Calculated properties

orthorhombic CdO (cadmium oxide) (space group Cmc21, no. 36) by MACE-MPA-0 (machine-learned potential) -> conventional cell volume (Z = 4) 136.3 Å³
SrCaCd2O4 (space group R-3m) by DFT-r2SCAN -> unit cell volume (hexagonal axes, 24 atoms) 337.7 Å³, volume per atom 14.07 Å³
tetragonal MgMnGe (space group P4/nmm, no. 129) by DFT-PBE -> cell volume 98.42 Å³, number of atoms in the cell 6
monoclinic CuAg2TaSSe3 (space group Cm, no. 8) by PET-OMat-S+D3(BJ) (machine-learned potential) -> unit cell volume (Z = 2) 405.8 Å³
Ga12Si36C36AsN11 (space group Cm) by DFT-r2SCAN -> unit cell volume (Z = 2) 2052 Å³
monoclinic Pd8PTe2 (space group C2/m, no. 12) by DFT-r2SCAN -> unit-cell volume 363.7 Å³, number of atoms in the cell 22
cubic lanthanum aluminate (space group Pm-3m, no. 221) by DFT-PBEsol -> cell volume V 53.63 Å³, number of formula units Z 1, volume per atom 10.73 Å³
trigonal NaLiOsCl6 (space group P-31c, no. 163) by DFT-r2SCAN -> conventional cell volume 415.8 Å³, number of formula units Z 2
orthorhombic Ti2N2O (space group Cmc21, no. 36) by MACE-MPA-0+D3(BJ) (machine-learned potential) -> unit cell volume 319.8 Å³, number of atoms in the cell 20, volume per atom 15.99 Å³
orthorhombic Ba3ZrTi2O9 (space group Amm2, no. 38) by rigid-ion Morse (force field) (remark: doubtful) -> volume of the unit cell 404.0 Å³, number of formula units Z 2, volume per atom 13.47 Å³
cubic Ru4NiPd3P4 (space group P-43m, no. 215) by HSEsol -> cell volume (Z = 1) 161.1 Å³
rhombohedral CsPbBr3 (cesium lead bromide) (space group R-3c, no. 167) by SevenNet-0 (machine-learned potential) -> cell volume (hexagonal axes) 1263 Å³, number of atoms in the cell 30, volume per atom 42.09 Å³